{"formula": "Pt2Rh3Au4", "sg": "Fmm2, No. 42", "xc": "DFT-r2SCAN", "unit cell volume (Z = 4) [Å³]": 569.7, "volume per atom [Å³]": 15.82}
{"formula": "GaReI6", "sg": "P-1, No. 2", "xc": "r2SCAN+rVV10", "unit cell volume (Z = 6) [Å³]": 1837, "volume per atom [Å³]": 38.27}
{"formula": "ZrMn6Sn4As2", "sg": "P6/mmm, No. 191", "xc": "DFT-r2SCAN", "unit cell volume [Å³]": 239.2, "number of atoms in the cell": 13}
{"formula": "Ga6P4SbAs", "sg": "Cm, No. 8", "xc": "GFN1-xTB (tight binding)", "unit cell volume [Å³]": 567.1, "number of atoms in the cell": 24, "volume per atom [Å³]": 23.63}
{"formula": "InAl6P7", "sg": "Imm2, No. 44", "xc": "DFT-r2SCAN", "volume of the unit cell [Å³]": 593.8, "number of formula units Z": 2}
{"formula": "magnesium orthogermanate (Mg2GeO4)", "sg": "Pnma, No. 62", "xc": "DFT-HSE06", "unit cell volume (28 atoms) [Å³]": 305.2}
{"formula": "CsMg4P2As", "sg": "P4/mmm, No. 123", "xc": "SevenNet-0+D3(BJ) (machine-learned potential)", "unit cell volume (Z = 1) [Å³]": 198.8, "volume per atom [Å³]": 24.85}
{"formula": "Ba3Ga2GeSi", "sg": "C2/c, No. 15", "xc": "DFT-r2SCAN", "volume of the conventional unit cell [Å³]": 864.4, "number of atoms in the cell": 28}